Simulation summary

dicalcium silicate [C2] by DFT-r2SCAN → distance to the convex hull 83 meV/atom, cohesive energy of the solid 6.13 eV/atom, volumetric mass density 3.15 g cm⁻³ [measured: Ca2SiO4 (phase not stated): density 2.97 g/cm³ (293 K, approximate)]